First-principles data

DFT (PBEsol) predicts that Cd3 Hg1 S1 Te3 (R3m) has a unit cell volume (hexagonal axes) of 762.1 Å³, a number of formula units Z of 3 and a volume per atom of 31.75 Å³.
r2SCAN meta-GGA gives Cu3 Fe1 S4 (I-42m) a conventional cell volume of 281.9 Å³ and a number of atoms in the cell of 16.
DFT-LDA predicts that Nb1 O4 Sb1 (Cmmm) has a unit-cell volume (12 atoms) of 155.8 Å³.
DFT (PBE) gives niobium mononitride (NbN) (Fm-3m) a volume of the conventional unit cell (8 atoms) of 86.41 Å³ and a volume per atom of 10.80 Å³.
HSEsol+SOC gives Mg1 Sr5 (P-6m2) a unit-cell volume of 301.1 Å³ and a number of atoms in the cell of 6.
r2SCAN meta-GGA predicts that Al1 Ba2 Bi1 O6 (Fm-3m) has a cell volume (Z = 4) of 536.9 Å³.
GFN1-xTB (tight binding) gives Si2CGe (P-4m2) a cell volume V of 65.24 Å³ and a number of formula units Z of 1.
DFT (PBEsol) gives C2 Ru1 (Pmmn) a unit cell volume (Z = 2) of 55.47 Å³ and a volume per atom of 9.246 Å³.